Calculations on Gd4NCl5 (C2/m) with r2SCAN yield an electron occupation of the 5d subshell per gadolinium atom of 1.8, a VBM-referenced center of mass of the occupied Gd 5d partial DOS of -3.22 eV, an electron occupation of the 4f subshell per gadolinium atom of 7.1, a VBM-referenced center of mass of the occupied Gd 4f partial DOS of -5.82 eV, an electron occupation of the 2p subshell per nitrogen atom of 4.0 and a VBM-referenced center of mass of the occupied N 2p partial DOS of -4.12 eV.
With r2SCAN+U, we obtain for Na₂FeSO₄F₃ (P2₁/m) an electron occupation of the 2p subshell per fluorine atom of 5.7 and a VBM-referenced center of mass of the occupied F 2p partial DOS of -3.16 eV.
With r2SCAN, we obtain for CuMgPuSe3 (P21/m) an electron occupation of the 3d subshell per copper atom of 9.7, a VBM-referenced center of mass of the occupied Cu 3d partial DOS of -2.47 eV, an electron occupation of the 6d subshell per plutonium atom of 2.1, an electron occupation of the 5f subshell per plutonium atom of 5.3, a VBM-referenced center of mass of the occupied Pu 5f partial DOS of -1.19 eV and an electron occupation of the 4p subshell per selenium atom of 4.8.
Calculations on RhNi₃Sc₂Si₄ (P-4m2) with r2SCAN yield an electron occupation of the 3p subshell per silicon atom of 3.0 and a DOS-weighted average of E − EF over occupied Si 3p states of -4.10 eV.
Calculations on AuZr₂Ge₂ (P4/mbm) with r2SCAN yield an electron occupation of the 4p subshell per germanium atom of 3.0 and a DOS-weighted average of E − EF over occupied Ge 4p states of -4.10 eV.
Calculations on SnAlCr₆ (R-3) with r2SCAN yield an electron occupation of the 3d subshell per chromium atom of 5.0, a DOS-weighted average of E − EF over occupied Cr 3d states of -2.36 eV, an electron occupation of the 3p subshell per aluminum atom of 2.7, a DOS-weighted average of E − EF over occupied Al 3p states of -3.07 eV, an electron occupation of the 5s subshell per tin atom of 1.3 and a DOS-weighted average of E − EF over occupied Sn 5s states of -8.78 eV.
With r2SCAN, we obtain for Pt₇ScGe₂ (I4/mmm) an electron occupation of the 4p subshell per germanium atom of 2.8 and a DOS-weighted average of E − EF over occupied Ge 4p states of -5.11 eV.
Calculations on CrTeS (F-43m) with r2SCAN yield an electron occupation of the 3p subshell per sulfur atom of 4.5 and a DOS-weighted average of E − EF over occupied S 3p states of -3.27 eV.